Within r2SCAN+rVV10, orthorhombic PF3 (Cmc2_1) is found to have a unit cell volume (Z = 4) of 254.6 Å³ and a volume per atom of 15.91 Å³.

Within GFN1-xTB (tight binding), WS2 (P63/mmc) is found to have a unit cell volume (6 atoms) of 102.4 Å³.

Within r2SCAN+rVV10, orthorhombic Sc3AsSe6 (C222_1) is found to have a unit cell volume of 1959 Å³ and a number of formula units Z of 8.

Within PBEsol, cubic LiZrCu4 (F-43m) is found to have a unit cell volume (24 atoms) of 325.1 Å³.

monoclinic Er4CdS7 (Cm) was studied in r2SCAN+rVV10, where its unit cell volume equals 520.3 Å³, its number of atoms in the cell equals 24 and its volume per atom equals 21.68 Å³.

orthorhombic Ag2GeS3 (Imm2) was studied in PBEsol, where its unit cell volume equals 259.8 Å³, its number of formula units Z equals 2 and its volume per atom equals 21.65 Å³.

hexagonal Sc3Cu2Sn3 (P-62m) was studied in GAM, where its unit cell volume (8 atoms) equals 162.0 Å³.

HgZnP (F-43m) was studied in PET-MAD-S 1.6 (machine-learned potential), where its unit cell volume equals 244.4 Å³, its number of atoms in the cell equals 12 and its volume per atom equals 20.37 Å³.

Within r2SCAN, orthorhombic NdAlO3 (Cmcm) is found to have a unit cell volume (60 atoms) of 848.4 Å³ and a volume per atom of 14.14 Å³.

ZnP2 (I4122) was studied in PET-MAD-S 1.6 (machine-learned potential), where its unit cell volume (12 atoms) equals 223.4 Å³.

HfTiTe6 (P1) was studied in r2SCAN+D3(BJ), where its unit cell volume (24 atoms) equals 674.6 Å³.

monoclinic Pd5Se4 (P2_1/c) was studied in r2SCAN, where its unit cell volume equals 338.6 Å³ and its number of formula units Z equals 2.

tetragonal CuAlS2 (P4_2/m) was studied in PBEsol, where its unit cell volume (8 atoms) equals 179.0 Å³.

Within PBE+D3(BJ), In2SeS (R3m) is found to have a unit cell volume (hexagonal axes) of 333.1 Å³, a number of atoms in the cell of 12 and a volume per atom of 27.76 Å³.

tetragonal RbMn2AsSe (I-4m2) was studied in MACE-MPA-0 (machine-learned potential) (remark: not the ground state), where its unit cell volume (10 atoms) equals 290.5 Å³.

Within r2SCAN+U+rVV10, orthorhombic VF4 (Pmna) is found to have a unit cell volume of 121.2 Å³, a number of formula units Z of 2 and a volume per atom of 12.12 Å³.

Within revTPSS, tetragonal NbZn2Ga (P4/mmm) is found to have a unit cell volume of 58.80 Å³ and a number of formula units Z of 1.

rhombohedral PdFe3 (R-3m) was studied in EAM (force field), where its unit cell volume (hexagonal axes) equals 152.4 Å³, its number of atoms in the cell equals 12 and its volume per atom equals 12.70 Å³.

Within HSE06, monoclinic ordered Cs2PtSTe0.5Se0.5 (Cm) is found to have a unit cell volume of 651.7 Å³, a number of atoms in the cell of 20 and a volume per atom of 32.59 Å³.

Within PBEsol, orthorhombic ordered ScP0.2As0.8 (Immm) is found to have a unit cell volume of 390.3 Å³, a number of atoms in the cell of 20 and a volume per atom of 19.52 Å³.

Within HSE06, α-LiFeO2-type LiInO2 is found to have a unit cell volume (Z = 4) of 174.9 Å³.

Within PET-OMat-S (machine-learned potential), cubic Al4As3P (P-43m) is found to have a unit cell volume of 182.7 Å³ and a number of formula units Z of 1.

Within BLYP, tetragonal Ta3Ir2 (P4/mmm) is found to have a unit cell volume (Z = 2) of 173.9 Å³.

BaRhCoAs2 (I-4m2) was studied in PBEsol, where its unit cell volume (10 atoms) equals 197.2 Å³ and its volume per atom equals 19.72 Å³.